Computed values

According to r²SCAN, Mg2Ag5Sn (space group I4/mmm) has an absorption of a small sphere in water (400 to 700 nm) of 17 μm²/μm³ and an absorption of a small sphere in water (700 to 1350 nm) of 1.8 μm²/μm³.
According to r2SCAN+rVV10, LaPtSb (space group P3m1, No. 156) has an absorption of a small sphere in water (400 to 700 nm) of 14 μm²/μm³ and an absorption of a small sphere in water (700 to 1350 nm) of 3.4 μm²/μm³.
According to r²SCAN, MnNi3 (space group P63/mmc) has an absorption of a small sphere in water (400 to 700 nm) of 12 μm²/μm³ and an absorption of a small sphere in water (700 to 1350 nm) of 4.7 μm²/μm³.
At the r²SCAN level, Ba2Ru4Ge3As (space group Amm2) shows an absorption of a small sphere in water (400 to 700 nm) of 15 μm²/μm³ and an absorption of a small sphere in water (700 to 1350 nm) of 7.9 μm²/μm³.
At the r²SCAN level, Sr2MgSn (space group Fm-3m, No. 225) shows an absorption of a small sphere in water (400 to 700 nm) of 18 μm²/μm³ and an absorption of a small sphere in water (700 to 1350 nm) of 6.7 μm²/μm³.
At the r²SCAN level, La2Pt3CuZn4 (space group P-4m2) shows an absorption of a small sphere in water (400 to 700 nm) of 22 μm²/μm³ and an absorption of a small sphere in water (700 to 1350 nm) of 4.8 μm²/μm³.
At the r²SCAN level, Ca2GaSi2 (space group C2/m, No. 12) shows an absorption of a small sphere in water (400 to 700 nm) of 12 μm²/μm³ and an absorption of a small sphere in water (700 to 1350 nm) of 8.7 μm²/μm³.
At the r2SCAN+rVV10 level, Y6Si2BiTe3 (space group C2/m, No. 12) shows an absorption of a small sphere in water (400 to 700 nm) of 13 μm²/μm³ and an absorption of a small sphere in water (700 to 1350 nm) of 3.9 μm²/μm³.
At the r²SCAN level, Pd12SiBi3 (space group P4/mmm, No. 123) shows an absorption of a small sphere in water (400 to 700 nm) of 13 μm²/μm³ and an absorption of a small sphere in water (700 to 1350 nm) of 3.4 μm²/μm³.
At the r²SCAN level, B2 VRu (space group Pm-3m, No. 221) shows an absorption of a small sphere in water (400 to 700 nm) of 7.0 μm²/μm³ and an absorption of a small sphere in water (700 to 1350 nm) of 4.3 μm²/μm³.
At the r²SCAN level, La3CoIn (space group R-3c, No. 167) shows an absorption of a small sphere in water (400 to 700 nm) of 17 μm²/μm³ and an absorption of a small sphere in water (700 to 1350 nm) of 6.2 μm²/μm³.
According to r²SCAN, Pd2AgBi2 (space group Immm, No. 71) has an absorption of a small sphere in water (400 to 700 nm) of 15 μm²/μm³ and an absorption of a small sphere in water (700 to 1350 nm) of 4.0 μm²/μm³.
At the r²SCAN level, VFeCu (space group Cmcm, No. 63) shows an absorption of a small sphere in water (400 to 700 nm) of 12 μm²/μm³ and an absorption of a small sphere in water (700 to 1350 nm) of 5.1 μm²/μm³.
According to r²SCAN, Zr3InN (space group C2/m, No. 12) has an absorption of a small sphere in water (400 to 700 nm) of 14 μm²/μm³ and an absorption of a small sphere in water (700 to 1350 nm) of 4.9 μm²/μm³.
According to r2SCAN+rVV10, Sr2AuAs2 (space group C2/m, No. 12) has an absorption of a small sphere in water (400 to 700 nm) of 11 μm²/μm³ and an absorption of a small sphere in water (700 to 1350 nm) of 2.5 μm²/μm³.
At the r²SCAN level, Mg3Ag2Ga2 (space group Immm, No. 71) shows an absorption of a small sphere in water (400 to 700 nm) of 9.0 μm²/μm³ and an absorption of a small sphere in water (700 to 1350 nm) of 3.0 μm²/μm³.
According to r²SCAN, AgZn5Al6 (space group Cmmm, No. 65) has an absorption of a small sphere in water (400 to 700 nm) of 6.0 μm²/μm³ and an absorption of a small sphere in water (700 to 1350 nm) of 0.83 μm²/μm³.
According to r²SCAN, Ti6ON2 (space group P-31m) has an absorption of a small sphere in water (400 to 700 nm) of 15 μm²/μm³ and an absorption of a small sphere in water (700 to 1350 nm) of 5.1 μm²/μm³.
At the r²SCAN level, YCoSi3 (space group Cmmm, No. 65) shows an absorption of a small sphere in water (400 to 700 nm) of 12 μm²/μm³ and an absorption of a small sphere in water (700 to 1350 nm) of 8.1 μm²/μm³.
At the r2SCAN+rVV10 level, La4Pd3Te8 (space group P-4m2, No. 115) shows an absorption of a small sphere in water (400 to 700 nm) of 15 μm²/μm³ and an absorption of a small sphere in water (700 to 1350 nm) of 8.2 μm²/μm³.
At the r²SCAN level, Ti2AgSn (space group P4/mmm, No. 123) shows an absorption of a small sphere in water (400 to 700 nm) of 16 μm²/μm³ and an absorption of a small sphere in water (700 to 1350 nm) of 5.0 μm²/μm³.
According to r²SCAN, MnCu2Al3 (space group P4/mmm, No. 123) has an absorption of a small sphere in water (400 to 700 nm) of 12 μm²/μm³ and an absorption of a small sphere in water (700 to 1350 nm) of 4.3 μm²/μm³.
According to r²SCAN, LaSc2Zr (space group R3m) has an absorption of a small sphere in water (400 to 700 nm) of 15 μm²/μm³ and an absorption of a small sphere in water (700 to 1350 nm) of 4.5 μm²/μm³.
At the r²SCAN level, Pd2GaAl8 (space group C2/m, No. 12) shows an absorption of a small sphere in water (400 to 700 nm) of 7.2 μm²/μm³ and an absorption of a small sphere in water (700 to 1350 nm) of 2.6 μm²/μm³.